First-principles data

Calculations on Zr3Ti2NbN6 in C2/m with PBEsol yield a cell volume of 259.9 Å³ and a number of formula units Z of 2.
Calculations on C4H16Ga2MnN4S4 in C2/c, no. 15 with r2SCAN+rVV10 yield a cell volume (124 atoms) of 1302 Å³.